{"compound": "Li2FeCrO4", "space_group": "I-4m2", "method": "r2SCAN+U", "ΔEf [eV/atom]": -2.16}